Simulation summary

| Compound | Symmetry | Theory | Remark | Result |
|---|---|---|---|---|
| Ni4 Sc2 Si4 Ti1 | Immm, orthorhombic | r2SCAN | - | enthalpy of formation -0.81 eV/atom |
| SrZrTeO6 | P312 | TPSS | - | effective mass of electrons 0.59 m_0 |
| monolayer WSSe (Se side down) in contact with Zn(10-10) | - | r2SCAN+rVV10 with HSE06 band edges | this method failed a lab check: a barrier's change between two contacts, against spectra | electron Schottky barrier 1.02 eV; hole Schottky barrier 0.914 eV |
| Co1 Pt2 Zn1 | Pmmm, orthorhombic | r2SCAN | - | magnitude of the spin contribution to the cobalt magnetic moment in the presence of SOC 2.19 μB; magnitude of the spin contribution to the platinum magnetic moment in the presence of SOC 0.20 μB; total ms (with SOC) 2.47 μB per formula unit |